First-principles data

Re3 S5 Te1 [No. 8] by rev-vdW-DF2 => cell volume V (Z = 2) 341.2 Å³